Computed values

Calculations on a-(SiO2)0.57(CaO)0.24(BaO)0.19 with r2SCAN+rVV10 (remark: a learned potential made the glass; this method failed its lab check; its conductivities tend to be low) yield a κ_AF(100 K) of 0.363 W/m-K, a κ_AF(150 K) of 0.474 W/m-K, a κ_AF(200 K) of 0.546 W/m-K, a κ_AF(250 K) of 0.597 W/m-K, a κ_AF(400 K) of 0.684 W/m-K and a κ_AF(500 K) of 0.715 W/m-K.

With r2SCAN meta-GGA, we obtain for Ni6SnGe (P-6m2) a number of electrons in occupied 4s states per Ge atom of 1.5, a germanium 4s band centre (filled states only, Fermi level at zero) of -9.73 eV, a number of electrons in occupied 4p states per Ge atom of 3.1 and a germanium 4p band centre (filled states only, Fermi level at zero) of -4.65 eV.